DFT results

PbSe0.629Te0.371 in Fm-3m, random mixed crystal / HSE06 hybrid DFT / calculated bandgap bowing coefficient b 0.10 eV
Ca3Ge0.095Sn0.905O in Pm-3m, random mixed crystal / HSE06 hybrid DFT / calculated bandgap bowing coefficient b 0.02 eV